Calculated properties

Ga on BP(110)
functional: r2SCAN meta-GGA
specific interface energy γi: 1.34 J m⁻²

MgTi4S8 in C2/m, #12
functional: r2SCAN meta-GGA
mean atoms-in-molecules (AIM) basin volume for Mg: 5.7 Å³
mean atoms-in-molecules (AIM) basin volume for Ti: 8.9 Å³
mean atoms-in-molecules (AIM) basin volume for S: 26.1 Å³

LaAl4Si3 in P-6m2, #187
functional: r2SCAN meta-GGA
formation energy per atom: -0.09 eV per atom

SeBr3 in Cm
functional: GLLB-SC
direction-averaged hole mass mh (harmonic mean): 2.907 mₑ

CdZnSnO4 in Pmma, #51, -3% uniaxial strain along [001]
functional: r2SCAN meta-GGA
atomic volume: 12.8 Å³ per atom

C4H4N6S2 in C2/c, #15, at 2 GPa
functional: DSH
calculated minimum direct band gap: 6.174 eV

Sr2InSn in P21/m, #11
functional: sX-LDA
calculated energy band gap: 0.00 eV

Au6ZnGa in Fmmm, #69
functional: DFT (PBEsol)
remark: doubtful
real part of the complex refractive index at 193 nm: 1.730

Ni5In2Sn in Cmmm, #65
functional: r2SCAN meta-GGA
remark: doubtful: the average over energy may be far from the value at the Fermi level itself, and can even change the other way
electronic density of states near the Fermi level (within about 0.4 eV): 0.602 states/eV per atom

B4C in Cm, #8, As at the C position, site 2a at 0.2 0 0.99
functional: r2SCAN with HSE06 band edges
(−1/+1) transition level above the valence band: 3.18 eV
(−1/+1) transition level below the conduction band: 0.62 eV

Cu3Nb2N3S in P1, no spin
functional: r2SCAN+rVV10
atomic volume: 12.0 Å³ per atom

SrBi5O9 in P1, #1
functional: r2SCAN+rVV10
Bi 6s electron count per atom (filled states): 1.6
occupied Bi 6s band centre relative to EF: -9.43 eV
Bi 6p electron count per atom (filled states): 1.4
occupied Bi 6p band centre relative to EF: -4.72 eV
O 2p electron count per atom (filled states): 5.0
occupied O 2p band centre relative to EF: -3.49 eV

Zn_Al or Zn_Ga at the Al0.25Ga0.75As/GaAs(001) interface, 1.56×10¹⁴ per cm²
functional: r2SCAN meta-GGA
energy difference ΔE (Ga site in the bulk-like region of Al0.25Ga0.75As minus main interfacial site): 0.06 eV
energy difference ΔE (Al site in the bulk-like region of Al0.25Ga0.75As minus main interfacial site): 0.05 eV

Ba2LaTaO6 in P21/c, #14, La-on-Ba antisite defect
functional: r2SCAN with HSE06 band edges
remark: further charges may be stable
number of unpaired spins in charge state +1: 0.00
number of unpaired spins in charge state 0: 1

BiVO4 in C2/m, #12, on the lattice of InVO4
functional: r2SCAN0
calculated minimum direct band gap: 4.265 eV

La2PdAu3Al4 in P-4m2, #115
functional: r2SCAN meta-GGA
wavelength of the reflectance dip: 560 nm
dip reflectance: 49 %